[derived from a search for surface states (r²SCAN)] Ga3AlN4 (Cmcm, orthorhombic): surface-to-bulk band gap ratio (semilocal DFT) = 93 %
[derived from a search for surface states (r²SCAN)] BeSi4O9 (C2, monoclinic) (remark: may differ on a face or cut of like energy): surface-to-bulk band gap ratio (semilocal DFT) = 88 %